Crystal & Symmetry & Functional & Result \\
\hline
ordered Zr0.5Ti1.5Se3 & #148 & r²SCAN & average QTAIM atomic volume of Zr 14.0 Å3; average QTAIM atomic volume of Ti 10.4 Å3; average QTAIM atomic volume of Se 28.9 Å3 \\
CaCuScTe3 & #11 & HSE06 with spin–orbit coupling & thermoelectric power of the undoped crystal at 900 K with density-of-states scattering -96 μV/K \\
TiOsIn2 & #216 & CAM-B3LYP & volume 17 Å3/atom \\
cubic Cs2ZrCl6(111)/hexagonal Na3P(0001) & - & r²SCAN+rVV10 with HSE06 band edges & valence band offset (Cs2ZrCl6 relative to Na3P) -4.16 eV; conduction band offset (Cs2ZrCl6 relative to Na3P) -0.392 eV \\